According to r2SCAN meta-GGA, monoclinic AuHK (space group #12) has a ΔE$_{hull}$ of 32 meV/atom, a cohesive energy E$_c$ of 2.50 eV per atom, a D$_{calc}$ of 5.46 g/cc and an energy of formation including the spin-orbit interaction of -0.287 eV per atom.
According to r²SCAN+rVV10, K2Pa2UTe6 (space group C2/m) has a NN Pa–Te separation of 3.10 angstrom, a NN U–Te separation of 3.14 angstrom and a NN K–Te separation of 3.47 angstrom.
At the r2SCAN meta-GGA level, rhombohedral CaCuNi$_2$ (space group #166) shows a 3d orbital population per Ni atom (occupied states) of 9.0, a barycentre of the filled part of the Ni 3d band referenced to the Fermi energy of -1.53 eV, a 3d orbital population per Cu atom (occupied states) of 9.8 and a barycentre of the filled part of the Cu 3d band referenced to the Fermi energy of -3.13 eV.
At the r2SCAN meta-GGA level, SrIr2PdGa4 (space group R-3m) shows a zz component of the Sr electric-field-gradient tensor in its principal axis system of -0.40 ×10²¹ V/m², a Sr-site field-gradient asymmetry parameter of 0.00, an absolute value of the nuclear quadrupole coupling constant of strontium of 2.94 MHz, a highest NQR transition frequency for Sr of 0.491 MHz, a zz component of the Pd electric-field-gradient tensor in its principal axis system of 0.63 ×10²¹ V/m² and a Pd-site field-gradient asymmetry parameter of 0.00.
According to DFT-LDA, chalcopyrite ZnSnAs2 (space group I-42d) (-1% biaxial strain in the (001) plane) has a lowest zone-center optical phonon frequency (negative if imaginary) of 63.25 1/cm.
At the r2SCAN meta-GGA level, monoclinic Mo$_4$N$_8$RuTi$_3$ (space group #8) shows a mean density of states in a window of roughly ±0.4 eV centred on E$_F$ of 0.341 states/eV per atom.
At the r²SCAN+rVV10 level, rhombohedral SbSeSn (space group #166) shows a zz component of the Se electric-field-gradient tensor in its principal axis system of -11.3 ×10²¹ V/m² and a Se-site field-gradient asymmetry parameter of 0.00.
At the r2SCAN meta-GGA level, CaRh2Zn3 (space group P6/mmm) shows a PDOS(E$_F$) of calcium 3d orbitals per eV per atom of Ca of 0.19, a PDOS(E$_F$) of rhodium 4d orbitals per eV per atom of Rh of 0.55 and a PDOS(E$_F$) of zinc 3d orbitals per eV per atom of Zn of 0.010.
According to r²SCAN+U, trigonal F$_6$LiMnTi (space group #150) has a Pugh's ductility index (B/G) of 2.54, a longitudinal sound velocity of 5.90 km/s, a v$_t$ of 3.00 km/s, an average sound velocity of 3.36 km/s, a Θ$_D$ of 442 K and a minimum lattice thermal conductivity of 1.3 W/m·K.
At the r2SCAN meta-GGA level, ZrNiRhIn (space group F-43m) shows a volume-normalized absorption cross section of a small nanosphere in water (400–700 nm) of 11 μm²/μm³ and a volume-normalized absorption cross section of a small nanosphere in water (700–1350 nm) of 7.5 μm²/μm³.
According to HSE06 hybrid DFT, a vacancy–N defect pair ($\mathrm{v_{Mg}}$–$\mathrm{N_{O}}$) in MgO (remark: N_O–v_Mg can rearrange into a lower defect; shallow levels aren't counted) has a lowest charge at which the defect is stable of -3 e.
At the r2SCAN meta-GGA level, tetragonal Cu$_2$Ge$_2$Sc (space group #139) shows a first-neighbor distance r(Ge–Ge) of 2.38 angstrom, a NN Cu–Ge separation of 2.40 angstrom and a NN Sc–Ge separation of 2.99 angstrom.
At the r²SCAN+U level, K3CeSb2O6 (space group P-3m1) shows a μ_0M_s of 0.049 T.
At the r²SCAN+rVV10 level, orthorhombic MgTe$_2$Zn (space group #31) shows a C44 of 15.1 GPa, a C55 of 14.6 GPa and a C66 of 15.7 GPa.
At the r2SCAN meta-GGA level, orthorhombic NiPd$_2$Sc$_5$ (space group #55) shows a (ρλ)_max (worst transport axis) of 31.3 ×10⁻¹⁶ Ω m².
At the r2SCAN meta-GGA level, a neutral W-on-vanadium antisite defect ($\mathrm{W_{V}}$) in hexagonal B$_6$V$_2$W (space group #191) (27-site supercell, all Δμ = 0 relative to the elemental phases) shows an E$_{form}$ of 2.3 eV.
According to r²SCAN+U, orthorhombic CuF$_7$HfK (space group #63) has a NN Cu–F separation of 1.86 angstrom, a NN Hf–F separation of 2.00 angstrom and a NN K–F separation of 2.69 angstrom.
According to GW (G0W0 from r²SCAN), Mg4Al2Ta2SeN7 (space group P1) (far pair) has a calculated widest gap in the density of states around E$_F$ of 2.597 eV and a calculated HOMO-LUMO energy gap ΔE$_{HL}$ of 1.316 eV.
At the r²SCAN+rVV10 level, 83SiO$_2$·17B$_2$O$_3$ glass (remark: a learned potential made the glass; the cells have voids) shows an electronic contribution to the dielectric constant of 2.13 and a static relative permittivity of 3.68.
According to r2SCAN meta-GGA, orthorhombic Na$_3$O$_6$Sr$_2$Ta (space group #70) has a G of 53 GPa and an E-modulus of 133 GPa.
At the r²SCAN shifted to the HSE06 gap level, tetragonal AgNa$_2$NbSe$_4$ (space group #121) shows a real part of the refractive index at 589 nm with the electric field perpendicular to c of 3.52 and a refractive index n in the crystallographic c direction at λ = 589 nm of 3.29.
According to r2SCAN meta-GGA, orthorhombic Al$_3$PtRu$_2$ (space group #65) (remark: metallic, and in good metals electrons carry most of the heat) has an electronic thermal conductivity from the Wiedemann–Franz law at 300 K of 180 W/m·K, a Pugh's ductility index (B/G) of 1.75, a longitudinal sound velocity of 6.29 km/s, a v$_t$ of 3.58 km/s, an average sound velocity of 3.98 km/s, a Θ$_D$ of 498 K and a minimum lattice thermal conductivity of 1.3 W/m·K.
At the r2SCAN meta-GGA level, monoclinic Ni$_8$P$_2$Sb (space group #12) shows a N(E$_F$) with SOC of 0.45 per eV per atom.
At the MACE-MPA-0 (machine-learned potential) level, orthorhombic Cd$_2$CuO$_4$Sn (space group #44) (remark: without LO-TO splitting) shows a highest optical phonon frequency at Γ of 478 1/cm.